{"compound": "K2BeH4", "space_group": "Pnma", "method": "DFT-HSE06", "theoretical least direct gap [eV]": 5.97, "theoretical band gap with spin-orbit coupling [eV]": 5.93}
{"compound": "β-beryllium monoxide", "method": "DFT-r2SCAN", "vibrational free energy (50 K) [meV/atom]": 116, "vibrational free energy (100 K) [meV/atom]": 116, "vibrational free energy (200 K) [meV/atom]": 114, "vibrational free energy (298 K) [meV/atom]": 109, "vibrational free energy (600 K) [meV/atom]": 67, "vibrational free energy (1000 K) [meV/atom]": -37}
{"compound": "lead chloroplatinate", "space_group": "R-3m", "method": "r2SCAN+rVV10", "energy above hull [meV/atom]": 70, "cohesive energy [eV/atom]": 3.07, "density [g/cm³]": 4.81, "formation energy with spin-orbit coupling [eV/atom]": -0.900}
{"compound": "K3EuGe2O7", "space_group": "P63/mmc", "method": "DFT-r2SCAN", "volume [Å³ per atom]": 17.8}
{"compound": "Ta4RuCo", "space_group": "I422", "method": "DFT-HSE06", "elastic constant C33 [GPa]": 401.9, "elastic constant C44 [GPa]": 61.50, "Poisson's ratio (Hill average)": 0.376, "longitudinal speed of sound in a polycrystal [km/s]": 4.636, "transverse speed of sound in a polycrystal [km/s]": 2.069, "elastic Debye temperature [K]": 275.1}
{"compound": "CuMnAs", "space_group": "P4/nmm", "system": "-2% biaxial strain in the (001) plane", "method": "DFT-PBEsol", "remark": "not the ground state", "lowest optical phonon at the zone centre (negative if imaginary) [cm⁻¹]": 72.76}
{"compound": "Na2CaHfS4", "space_group": "P2/m", "method": "DFT-HSE06", "theoretical least direct gap [eV]": 2.19, "theoretical band gap with spin-orbit coupling [eV]": 2.18, "theoretical least direct gap with spin-orbit coupling [eV]": 2.18}
{"compound": "beryllium orthosilicate", "space_group": "I-42d", "method": "DFT-r2SCAN", "mean linear thermal expansion at 300 K in the full quasi-harmonic approximation by r2SCAN [10⁻⁶/K]": 3.9, "share of the positive part of the expansion at 300 K that modes with a negative Grüneisen parameter cancel, by r2SCAN [%]": 1, "ratio of the lattice thermal conductivity to the linear expansion at 300 K in r2SCAN [MW/m]": 22.32, "experiment": "Be2SiO4 (phenacite, R-3): linear thermal expansion coefficient = 6.39 10⁻⁶/K"}
{"compound": "Cu2BeSnSe4", "space_group": "I-4", "system": "p-type transport", "method": "r2SCAN with spin–orbit coupling", "remark": "The undoped crystal's own electrons and holes change the coefficient by 10 μV/K or more up to 10¹⁸ per cm³ at 600 K and up to 10¹⁹ at 900 K, and the second set's often at heavier doping and lower temperature too. Those values, of which some even have their sign reversed, hang on the gap, and on giving electrons and holes the same relaxation time. r2SCAN usually makes a gap too narrow. HSE06 gives these bands a gap of 1.12 eV", "highest power factor over relaxation time (with a coefficient of at least 100 microvolt per K, 300 K) [×10¹⁰ W/(m K² s)]": 15}
{"compound": "Ca2ZnRhO5", "space_group": "Cmc2_1", "method": "DFT-r2SCAN", "resistivity times mean free path along worst axis [×10⁻¹⁶ Ω m²]": 825, "spin polarisation of current [%]": -100}
{"compound": "Mg2MnIn3S8", "space_group": "C2/m", "method": "DFT-r2SCAN", "elastic constant (C11) [GPa]": 105, "elastic constant (C12) [GPa]": 52.5, "elastic constant (C13) [GPa]": 46.2, "elastic constant (C22) [GPa]": 121, "elastic constant (C23) [GPa]": 43.9, "elastic constant (C33) [GPa]": 129}
{"compound": "Bi6ZnO7(PO4)2", "space_group": "C2", "system": "Er at the Bi position (ErBi), Wyckoff 4c, x = 0.03, y = 0.54, z = 0.74, in the chemical potential limit that most favors the defect", "method": "r2SCAN with HSE06 band edges", "formation energy with Fermi level in mid gap [eV]": 0.66}
{"compound": "Mg4VN4", "space_group": "P-1", "method": "r2SCAN shifted to the HSE06 gap", "theoretical onset above band gap [eV]": 0.04, "onset of direct absorption at 10 per μm [eV]": 0.54, "direct absorption at 589 nm [per μm]": 12, "efficiency of an ideal solar cell 0.5 μm thick by direct absorption [%]": 11.3}
{"compound": "Zr2Ni3Zn9", "space_group": "C2/c", "method": "DFT-r2SCAN", "volume [Å³ per atom]": 14.3}
{"compound": "Hg2CdZnS4", "space_group": "I-42m", "method": "DFT-r2SCAN", "remark": "signs depend on the cell's orientation", "piezoelectric strain coefficient (d14) [pC/N]": -20.6, "piezoelectric strain coefficient (d36) [pC/N]": -12.9}
{"compound": "Be2SiS4", "space_group": "P-42m", "system": "temperature: 300", "method": "r2SCAN+rVV10", "lattice thermal conductivity in its best direction at 300 K by the Boltzmann equation in r2SCAN [W/(m K)]": 17.76, "mean lattice thermal conductivity with one isotope of each element at 300 K by the Boltzmann equation in r2SCAN [W/(m K)]": 17.10, "share of the heat-carrying phonons' scattering that is by four-phonon collisions at 300 K by the Boltzmann equation in r2SCAN [%]": 6.2, "free path beyond which half of the heat is carried at 300 K by the Boltzmann equation in r2SCAN [nm]": 90.5, "lattice thermal conductivity along a at 300 K by the Boltzmann equation in r2SCAN [W/(m K)]": 17.76, "lattice thermal conductivity along b at 300 K by the Boltzmann equation in r2SCAN [W/(m K)]": 17.76}